| Crystal | Space group | Method | Result |
|---|---|---|---|
| GaPHCl | P$\bar{3}$m1 | r2SCAN+rVV10 | cell volume V (Z = 2) 164.6 Å³ |
| cubic LaAlO$_{3}$ | - | SevenNet-l3i5 (machine-learned potential) | unit cell volume (5 atoms) 55.35 Å³ |
| RbCu$_{2}$Br$_{3}$ | Cmcm | HSEsol | unit cell volume 666.2 Å³; number of formula units Z 4 |
| Sr4MgZn3Ge4 | C2/m | GGA-PBEsol | unit cell volume 1170 Å³; number of formula units Z 4 |
| NaCa$_{2}$NpO$_{6}$ | R3 | r²SCAN | unit cell volume (hexagonal axes, Z = 3) 432.9 Å³ |
| CdMg$_{2}$S$_{3}$ | I$\bar{4}$m2 | GGA-PBEsol | volume of the unit cell (12 atoms) 279.0 Å³ |
| Ga | P$\bar{1}$ | GGA-PBEsol | cell volume 53.70 Å³; number of atoms in the cell 3 |
| Li$_{4}$FeSbO$_{6}$ | C2 | r2SCAN+U | cell volume V 223.4 Å³; number of formula units Z 2 |